Computed values

Q: What does r2SCAN+DMFT at 600 K give for BaCuB2O5 [C2]?
A: The DMFT magnetic-ion character of the band-edge states (lesser of the two edge values, 0 if there is no gap or a broad band defines it) is 42 %.

Task: estimate the r2SCAN+DMFT at 600 K with a fixed double counting result for Li₂BaFeAlAs₂P [Pmmn, no. 59] (double counting: fixed, bands: r2scan, kelvin: 600).
Answer: DMFT magnetic-ion character of the band-edge states (lesser of the two edge values, 0 if there is no gap or a broad band defines it) 0.00 %

Q: What does r2SCAN+DMFT at 600 K with a fixed double counting give for Co3Rh5 [P-6m2] (double counting: fixed, bands: r2scan, kelvin: 600)?
A: The DMFT magnetic-ion character of the band-edge states (lesser of the two edge values, 0 if there is no gap or a broad band defines it) is 0.00 %.